Calculated properties

According to optB86b-vdW, HfZrS3Te (space group P3m1) has a unit cell volume of 143.9 Å³, a number of formula units Z of 1 and a volume per atom of 23.99 Å³.
At the DFT-PBEsol level, WAl (space group P4/mmm) shows a unit cell volume of 30.48 Å³, a number of atoms in the cell of 2 and a volume per atom of 15.24 Å³.
At the rev-vdW-DF2 level, B1 SrO shows a unit cell volume (Z = 4) of 137.8 Å³.
At the PBE+D3(BJ) level, Sn2S3Se (space group P3m1) shows a unit cell volume of 139.6 Å³ and a number of formula units Z of 1.